1. LiTl₃Cr₂Cl₉ (space group P3̄m1, no. 164): r²SCAN+U barycentre of the filled part of the Cl 3p band referenced to the valence band edge Ev -3.41 eV
2. Y₂Zn₅Si (space group P2₁/m, no. 11): DFT-LDA density of states within about 0.4 eV of the Fermi energy 0.368 states/eV per atom
3. C₁₈H₁₀Cl₂N₂O₄ (space group P2₁/c, no. 14): r²SCAN+rVV10 number of 2p electrons per carbon atom in filled states 2.6, barycentre of the filled part of the C 2p band referenced to the valence band edge Ev -5.19 eV, number of 1s electrons per hydrogen atom in filled states 0.6, barycentre of the filled part of the H 1s band referenced to the valence band edge Ev -5.97 eV, number of 2p electrons per oxygen atom in filled states 4.5, barycentre of the filled part of the O 2p band referenced to the valence band edge Ev -4.48 eV
4. CsK2Sc(PO4)2 (space group P-3m1), electrons: HSE06 + SOC S (300 K, doping 1e+18 cm⁻³) -528 uV/K, S (300 K, doping 1e+19 cm⁻³) -332 uV/K, S (300 K, doping 1e+20 cm⁻³) -153 uV/K, S (300 K, doping 1e+21 cm⁻³) -46 uV/K
5. Gd–InAlAs₂(001) interface: r²SCAN interface energy per unit area -3.51 J m⁻²
6. Fd-3m La2Zr2O7(110) on Pnma MoO3(100): r²SCAN+rVV10 with HSE06 band edges hole barrier from the film into the substrate 1.93 eV, electron barrier from the substrate into the film 4.27 eV
7. 3R-WSe₂ (space group R3m, no. 160): r²SCAN+rVV10 and r²SCAN peak electromechanical coupling k² of the shear thickness mode 1.2 %, max. e31,f (clamped film) 0.42 C/m², max. energy harvesting FoM 1.4 GPa
8. Rb₂CaMgSb₂ (space group P4̄m2, no. 115), +1% uniaxial strain along [001]: GGA-PBEsol E_strained − E_unstrained 0.263 meV per atom, applied uniaxial stress (σ > 0 for tension) 0.247 GPa
9. W₅₄Ta₃₈Ir₈ glass: r²SCAN (remark: a learned potential made the glass; some cells are partly ordered) mass density ρm 17.8 g cm⁻³
10. Au2ZrAl (space group P4/mmm), on the lattice of Au2AgAl: HSE (remark: doubtful) density of states within about 0.2 eV of the Fermi energy 0.526 states/eV per atom, mean carrier speed at the Fermi energy 6.347 10⁵ m/s
11. La₉BiP₆S₂ (space group R3̄, no. 148): Meep, on r²SCAN image contrast of the mask's dense lines 96.5 %, two-pitch best-focus delta of the mask 5.6 nm
12. Sb₃₀Ge₁₇Te₃₄Se₁₉ glass: r²SCAN+rVV10 (remark: a learned potential made the glass) constant-volume specific heat (harmonic approximation, 500 K) 0.230 J/(g K), constant-volume specific heat (harmonic approximation, 600 K) 0.231 J/(g K)
13. (100) Cu₂SiO₃ surface (space group Imm2, no. 44), Cu₂SiO₃-terminated, with Cu₂SiO₃ beneath, from the bulk band edges: r²SCAN E_vac − E_CBM 4.92 eV
14. Y3Mg3CuSn2 (space group P-62m): r²SCAN reflectance at a wavelength of 450 nm 48 %, reflectance at a wavelength of 550 nm 51 %, reflectance at a wavelength of 633 nm 56 %, reflectance at a wavelength of 650 nm 56 %
15. Ba2PdGa (space group R3m): r²SCAN+rVV10 ρλ along the worst axis 52.0 ×10⁻¹⁶ Ω m², current spin polarisation P -32 %
16. La₃Rh₂In₃ (space group C2/m, no. 12): r²SCAN density of electronic states at εF 0.49 per eV per atom